DFT results

formula  space group  functional  result
LiBePO4  R3  r2SCAN  conventional cell volume (hexagonal axes) 1223 Å³; number of atoms in the cell 126
In4AlP4As  R3m  PET-OMAD-S+D3(BJ) (machine-learned potential)  conventional cell volume (hexagonal axes) 725.7 Å³; number of formula units Z 3
monoclinic Ge₃Sc₂Se₃Te₃  No. 12  PBE  conventional cell volume 577.5 Å³; number of atoms in the cell 22
cubic ScRh₂Tl  No. 225  r2SCAN  conventional cell volume (Z = 4) 268.3 Å³
tetragonal ordered ZnSn₀.₅Si₀.₅P₂  No. 82  r2SCAN  conventional cell volume (16 atoms) 330.9 Å³
tetragonal Pd₈Au  No. 139  r2SCAN  conventional cell volume 274.3 Å³; number of atoms in the cell 18
orthorhombic Ti₂TaAl₅  No. 47  HSE12s  conventional cell volume 126.9 Å³; number of atoms in the cell 8
tetragonal NdBi₂O₄Cl  No. 123  r2SCAN  conventional cell volume 140.0 Å³; number of formula units Z 1; volume per atom 17.50 Å³
orthorhombic BaPtAl  No. 62  r2SCAN  conventional cell volume 326.9 Å³; number of atoms in the cell 12; volume per atom 27.24 Å³
Re3S5Se  P3m1  r2SCAN+D3(BJ)-ATM  conventional cell volume 169.0 Å³; number of atoms in the cell 9
NiAs-type PtSb  P63/mmc  PET-MAD-S 1.6 (machine-learned potential)  conventional cell volume (Z = 2) 83.65 Å³
Cd5S3Te2  I-4m2  PBE  conventional cell volume 596.7 Å³; number of formula units Z 2